First-principles data

- BaPtUO₆ (P3̄1c, #163): DFT-r2SCAN volume of the unit cell (18 atoms) 297.7 Å³
- Ca₅Ag (P4/mmm, #123): DFT-r2SCAN conventional cell volume 220.5 Å³, number of formula units Z 1
- WC-type MoN: DFT-r2SCAN unit cell volume 20.23 Å³, number of atoms in the cell 2
- Al₂GeO₅ (C2/c, #15): DFT-r2SCAN volume of the conventional unit cell (32 atoms) 288.3 Å³, volume per atom 9.010 Å³
- Zn₃CdHg₆S₂Te₈ (Cm, #8): DFT-PBEsol unit cell volume 1223 Å³, number of formula units Z 2
- SrPt2PbGe (P4/nmm): PET-OMAD-S (machine-learned potential) unit-cell volume 217.4 Å³, number of formula units Z 2
- BaBiO₂I (I4mm, #107): DFT-r2SCAN volume of the unit cell (Z = 2) 247.6 Å³
- W3Al4 (I4/mmm): SevenNet-0 (machine-learned potential) unit cell volume (14 atoms) 213.2 Å³
- RhPb2 (I4/mcm): DFT-r2SCAN conventional cell volume 265.9 Å³, number of formula units Z 4
- CaY₃ (R3̄m, #166): DFT-r2SCAN unit-cell volume (hexagonal axes, Z = 3) 429.6 Å³
- In₂O₃ (Pnma, #62): r²SCAN+rVV10 volume of the unit cell 232.6 Å³, number of atoms in the cell 20
- ordered Ta₁.₅Nb₀.₅Se (P4mm, #99): r²SCAN+rVV10 unit-cell volume (6 atoms) 113.1 Å³